DFT results

## Pt on InAs(110)
r²SCAN results
interfacial energy: -0.273 J/m²

## GaSb(100) contacted by Ca
r²SCAN results
interfacial energy: -3.18 J/m²

## AlN(10$\bar{1}$0) contacted by MoSi$_2$
r²SCAN results
interfacial energy: 2.60 J/m²

## AlGaN$_2$(0001) contacted by LaH$_2$
r²SCAN results
interfacial energy: 0.75 J/m²

## ErAs on Si(001)
r²SCAN results
interfacial energy: 1.44 J/m²